Crystal  Space group  Theory  Remark  Net moment per formula unit [μB]
URh2B2C  I4/mmm, no. 139  r²SCAN  the magnetic order is undecided  0.00
Lu3NiFe2O9  Cc, no. 9  r2SCAN+U  the magnetic order is undecided  1.00
LiGdZn14Ge16As24P8  P1  r²SCAN  the magnetic order is undecided  7.00
Na2FeAlMo2O10  P3m1, no. 156  r2SCAN+U  -  0.00
SrNiCO4  Ccc2, no. 37  PBE+U  -  0.00
Li2BiSeBr3  R3m, no. 160  r2SCAN+D4  -  0.00
Na3VO4  Pnma, no. 62  r²SCAN  -  0.00
LiFe2RuO6  R3  r2SCAN+rVV10  -  3.0
BaMn2Sb2  I4/mmm, no. 139  B3LYP  in its own antiferromagnetic order  0.00
TlCrSe2  P-3m1, no. 164  r2SCAN+rVV10  the magnetic order is undecided  0.00
WV2SnS8  P2/m, no. 10  HISS  another spin order may be lower  4.00
Nb2Co3Rh3  Pmmm, no. 47  r²SCAN  -  3.38